r2SCAN+rVV10 predicts that the bcc Li(110)/Heusler Co2MnGe(110) interface has a work of separation of 1.92 J/m², a shortest distance across of 2.42 Å and a contact potential of -1.44 eV.
r2SCAN+rVV10 predicts that the trigonal SrMg2Sb2(0001)/rhombohedral RbTmS2(0001) interface has a work of separation of 0.18 J/m², a shortest distance across of 3.66 Å and an interface dipole of 0.84 eV.
r2SCAN+rVV10 gives F-43m CdSe(110) on R32 Ga7Te10(01-12) a work of separation of 0.45 J/m², a shortest distance across of 2.45 Å and an interface dipole of -0.27 eV.
r2SCAN+rVV10 gives the cubic Ca(100)/hcp Os(10-10) interface a work of separation of 2.72 J/m², a shortest distance across of 2.90 Å and a contact potential of -2.36 eV.
r2SCAN+rVV10 gives the orthorhombic BaPd(010)/tetragonal ZrO2(001) interface (remark: this method failed a lab check: work of separation) a work of separation of 0.73 J/m².
r2SCAN+rVV10 predicts that the hexagonal MoS2(0001)/cubic Rb3AuO(110) interface has a work of separation of 0.384 J/m² and a shortest distance across of 3.25 Å.
r2SCAN+rVV10 predicts that 2L-GaSnTe (remark: this method failed a lab check: work of separation) has a work of separation of 0.241 J/m².
r2SCAN+rVV10 gives the orthorhombic V2MoO8(010)/β-In2S3(001) interface a work of separation of 0.35 J/m², a shortest distance across of 2.41 Å and an interface dipole of 0.29 eV.
r2SCAN+rVV10 predicts that the tetragonal MnIr(101)/zircon-type TaBO4(110) interface (remark: this method failed a lab check: work of separation) has a work of separation of 1.63 J/m².
r2SCAN+rVV10 gives Pmc21 AlInN2(100) [wurtzite (11-20)] on F-43m CdS(110) a work of separation of 1.16 J/m², a shortest distance across of 2.21 Å and an interface dipole of -0.336 eV.
r2SCAN+rVV10 predicts that the hexagonal PtSn(10-10)/cubic Co2MnSi(110) interface has a work of separation of 2.59 J/m², a shortest distance across of 2.41 Å and a contact potential of -0.203 eV.
r2SCAN+rVV10 gives P63/mmc Ti2AlN(0001) on Pnma GeSe(100) (remark: this method failed a lab check: work of separation) a work of separation of 3.25 J/m².
r2SCAN+rVV10 predicts that the cubic V3Sn(111)/rhombohedral RbNdO2(0001) interface (remark: this method failed a lab check: work of separation) has a work of separation of 0.349 J/m².
r2SCAN+rVV10 predicts that the hexagonal WB2(0001)/chalcopyrite-type CuPN2(100) interface (remark: this method failed a lab check: work of separation) has a work of separation of 3.25 J/m².
r2SCAN+rVV10 gives the tetragonal Sn(100)/orthorhombic Ir3Si4(100) interface a work of separation of 1.94 J/m², a shortest distance across of 2.73 Å and a contact potential of -0.683 eV.
r2SCAN+rVV10 gives the monoclinic AlNbO4(001)/cubic SrTiO3(100) interface a work of separation of 1.82 J/m², a shortest distance across of 1.95 Å and an interface dipole of 0.889 eV.
r2SCAN+rVV10 predicts that the tetragonal Zr9S2(110)/cubic KTaO3(110) interface (remark: this method failed a lab check: work of separation) has a work of separation of 2.21 J/m².
r2SCAN+rVV10 predicts that the cubic TaC(100)/cubic CaO(100) interface, lattice match 2 (remark: this method failed a lab check: work of separation) has a work of separation of 0.710 J/m².
r2SCAN+rVV10 gives Ru(0001) on GeO2(100) (rutile structure) (remark: this method failed a lab check: a work of adhesion's change between two substrates) a work of separation of 1.62 J/m², a work of adhesion (at most twice the metal's surface energy) of 1.62 J/m² and a contact angle of 120 degrees.
r2SCAN+rVV10 gives Cmcm ScSi(001) on Pm-3m RbHgF3(110), fit 2 (remark: this method failed a lab check: work of separation) a work of separation of 2.53 J/m².
r2SCAN+rVV10 gives the cubic Cu3TaSe4(110)/orthorhombic LaScO3(100) interface a work of separation of 0.873 J/m², a shortest distance across of 1.81 Å and an interface dipole of 0.711 eV.
r2SCAN+rVV10 gives the orthorhombic BaPd(010)/cubic Nb3Al2C(100) interface a work of separation of 1.78 J/m², a shortest distance across of 2.13 Å and a contact potential of -1.84 eV.
r2SCAN+rVV10 predicts that the bcc Ta(110)/trigonal SnSe2(0001) interface (remark: this method failed a lab check: work of separation) has a work of separation of 3.59 J/m².
r2SCAN+rVV10 predicts that P-3m1 PtSe2(0001) on P21/c La2SiO5(10-1) (remark: this method failed a lab check: work of separation) has a work of separation of 0.386 J/m².
r2SCAN+rVV10 gives the monoclinic NbSb2(20-1)/cubic SrO(100) interface (remark: this method failed a lab check: work of separation) a work of separation of 0.58 J/m².
r2SCAN+rVV10 gives the cubic SrS(100)/tetragonal NiF2(100) interface a work of separation of 0.405 J/m², a shortest distance across of 2.52 Å and an interface dipole of -0.931 eV.
r2SCAN+rVV10 gives Ia-3 Lu2O3(100) on P63mc AlN(11-20) a work of separation of 1.53 J/m², a shortest distance across of 1.74 Å and an interface dipole of -1.13 eV.
r2SCAN+rVV10 gives Fd-3m SrPd2(110) on F-43m SiC(110) (remark: this method failed a lab check: work of separation) a work of separation of 2.77 J/m².
r2SCAN+rVV10 predicts that the tetragonal MgF2(100)/hexagonal MoS2(0001) interface, lattice match 2 has a work of separation of 0.205 J/m², a shortest distance across of 2.96 Å and an interface dipole of 0.0278 eV.
r2SCAN+rVV10 predicts that the tetragonal BaMoO4(001)/tetragonal BaTiO3(100) interface has a work of separation of 1.16 J/m², a shortest distance across of 2.17 Å and an interface dipole of -0.956 eV.
r2SCAN+rVV10 predicts that Pm-3m Ti3AlN(100) on P4/nmm NaMgAs(001) (remark: this method failed a lab check: work of separation) has a work of separation of 0.62 J/m².
r2SCAN+rVV10 predicts that the rhombohedral B(01-12)/orthorhombic ScAlN2(010) [wurtzite (10-10)] interface has a work of separation of 3.07 J/m², a shortest distance across of 1.50 Å and an interface dipole of 2.69 eV.